DFT results

compound  space group  method  result
IrSnP  P21/c  r2SCAN  energy above hull 83 meV/atom; cohesive energy 5.07 eV/atom; states at Fermi level 0.29 per eV per atom; unenhanced Sommerfeld coefficient 2.07 mJ/(mol K²); density 9.94 g/cm³; formation energy with spin-orbit coupling -0.469 eV/atom
cubic Ti2TcRu  Fm-3m  r2SCAN  energy above hull 0.0 meV/atom; cohesive energy 6.18 eV/atom; states at Fermi level 0.66 per eV per atom; unenhanced Sommerfeld coefficient 6.28 mJ/(mol K²); density 8.40 g/cm³
hexagonal CaPd6Ge4  P-6m2  r2SCAN  energy above hull 0.0 meV/atom; cohesive energy 4.47 eV/atom; states at Fermi level 0.29 per eV per atom; unenhanced Sommerfeld coefficient 7.6 mJ/(mol K²); density 8.92 g/cm³
monoclinic Sc8Ni2In  C2/m  r2SCAN  energy above hull 92 meV/atom; cohesive energy 4.23 eV/atom; states at Fermi level 0.84 per eV per atom; unenhanced Sommerfeld coefficient 21.9 mJ/(mol K²); density 4.12 g/cm³
tetragonal Sr2Au3Zn4Sn  P-4m2  r2SCAN  energy above hull 34 meV/atom; cohesive energy 2.82 eV/atom; states at Fermi level 0.44 per eV per atom; unenhanced Sommerfeld coefficient 10.3 mJ/(mol K²); density 8.79 g/cm³; formation energy with spin-orbit coupling -0.524 eV/atom
orthorhombic Mg4Ni  Ibam  r2SCAN  energy above hull 21 meV/atom; cohesive energy 2.35 eV/atom; states at Fermi level 0.35 per eV per atom; unenhanced Sommerfeld coefficient 4.15 mJ/(mol K²); density 2.65 g/cm³
rhombohedral Ag6Zn2Ga3  R-3m  r2SCAN  energy above hull 56 meV/atom; cohesive energy 2.58 eV/atom; states at Fermi level 0.27 per eV per atom; unenhanced Sommerfeld coefficient 7.0 mJ/(mol K²); density 8.98 g/cm³
monoclinic Ba6PtAg3  P21/c  r2SCAN  energy above hull 50 meV/atom; cohesive energy 2.99 eV/atom; states at Fermi level 0.66 per eV per atom; unenhanced Sommerfeld coefficient 15.7 mJ/(mol K²); density 5.23 g/cm³; formation energy with spin-orbit coupling -0.327 eV/atom